At the DFT (PBEsol) level, Hf2Zr2C in C2/m, monoclinic shows a unit cell volume (10 atoms) of 185.6 Å³.
At the DFT (r2SCAN) level, anti-K2NiF4-type Sr4P2O shows a unit cell volume (14 atoms) of 369.2 Å³.
At the MS-PBEl level, PbZrP2O8 in P-3m1, trigonal shows a unit cell volume of 176.3 Å³ and a number of formula units Z of 1.
At the CHGNet 0.3.0 (machine-learned potential) level, CoWF6 in R-3, rhombohedral shows a unit cell volume (hexagonal axes) of 347.8 Å³, a number of atoms in the cell of 24 and a volume per atom of 14.49 Å³.
According to DFT (PBE), CsNaSe in P4/nmm has a unit cell volume (Z = 2) of 208.0 Å³ and a volume per atom of 34.67 Å³.
According to BLYP, SrTiO3 in R3m has a unit cell volume (hexagonal axes) of 191.6 Å³ and a number of formula units Z of 3.
According to GFN1-xTB (tight binding), SiC in P63/mmc, hexagonal has a unit cell volume (Z = 2) of 38.25 Å³ and a volume per atom of 9.563 Å³.
According to DFT (r2SCAN), BaGa5Si3 in C2/m, monoclinic has a unit cell volume of 3132 Å³ and a number of atoms in the cell of 144.